Computed values

Ca3 Ga2 Si2 in Immm, orthorhombic by DFT-r2SCAN -> ΔE_hull 0.0 meV/atom, cohesive energy Ec 3.64 eV per atom, density of states at the Fermi energy 0.24 per eV per atom, bare electronic specific heat coefficient γ 3.92 mJ/(mol K²), mass per unit volume 3.18 g/cm^3
Co1 La3 Pd1 in P2_1/c, monoclinic by DFT-r2SCAN -> ΔE_hull 74 meV/atom, cohesive energy Ec 4.43 eV per atom, density of states at the Fermi energy 0.80 per eV per atom, bare electronic specific heat coefficient γ 9.40 mJ/(mol K²), mass per unit volume 7.32 g/cm^3